Computed values

[DFT (r2SCAN)] FePt3O8 (space group #186), temp. 300 K: median speed (heat carriers along the worst direction) = 1.7 km/s, median lifetime (heat carriers along the worst direction) = 70 ps
[r2SCAN+U] Sr3CoScO6 (space group R-3c), at 600 K: median speed (heat carriers along the worst direction) = 2.7 km/s, median lifetime (heat carriers along the worst direction) = 4.3 ps
[DFT (r2SCAN)] Cs2Al2Sb2O7 (space group #164), temp. 600 K: median speed (heat carriers along the worst direction) = 1.5 km/s, median lifetime (heat carriers along the worst direction) = 4.1 ps
[r2SCAN+U] Ba3CoScO6 (space group #167), temp. 600 K: median speed (heat carriers along the worst direction) = 2.2 km/s, median lifetime (heat carriers along the worst direction) = 8.2 ps
[DFT (r2SCAN)] CuPtTeO6 (space group #15), temp. 600 K: median speed (heat carriers along the worst direction) = 1.3 km/s, median lifetime (heat carriers along the worst direction) = 6.1 ps
[DFT (r2SCAN)] Ti2O(PO4)2 (space group C2/m), at 300 K: median speed (heat carriers along the best direction) = 3.1 km/s, median lifetime (heat carriers along the best direction) = 2.8 ps
[r2SCAN+rVV10] downeyite (SeO2), temp. 300 K: median speed (heat carriers along the best direction) = 2.5 km/s, median lifetime (heat carriers along the best direction) = 2.1 ps
[DFT (r2SCAN)] LiPbP3O9 (space group P-1), at 300 K: median speed (heat carriers along the best direction) = 1.6 km/s
[DFT (r2SCAN)] cubic Hf3N4 (space group #220), temp. 300 K: median speed (heat carriers) = 2.0 km/s
[r2SCAN+U] Fe(SeO4)F (space group #15), temp. 600 K: median speed (heat carriers along the worst direction) = 1.5 km/s, median lifetime (heat carriers along the worst direction) = 1.5 ps
[r2SCAN+rVV10] RbInS2 (space group #140), temp. 300 K: median speed (heat carriers along the worst direction) = 1.4 km/s, median lifetime (heat carriers along the worst direction) = 14 ps